According to HSE06 fit to orders, CrSeI [Pmmn] (transition: Curie) has a T$_C$^MFA (HSE06 total-energy mapping) of 311 K, a Curie-Weiss temperature from HSE06 energy mapping of 311 K, a HSE06 spin-wave bandwidth from exchange constants fitted to magnetic orderings of 75 meV and a spin stiffness D (HSE06, fit to magnetic orderings) of 62 meV Å².